{"formula": "Nb4AgAlC2", "sg": "P-6m2", "xc": "PET-OMat-S (machine-learned potential)", "unit-cell volume (Z = 1) [Å³]": 121.2, "volume per atom [Å³]": 15.15}
{"formula": "RuZr", "sg": "R-3m", "xc": "PET-OMAD-S (machine-learned potential)", "unit cell volume (hexagonal axes) [Å³]": 101.0, "number of formula units Z": 3}
{"formula": "Li2NiO2", "sg": "P-3m1", "xc": "r2SCANh", "cell volume V (5 atoms) [Å³]": 41.00}
{"formula": "Bi₂OS₂", "sg": "C2/m", "xc": "SevenNet-0 (machine-learned potential)", "unit cell volume (Z = 4) [Å³]": 504.2}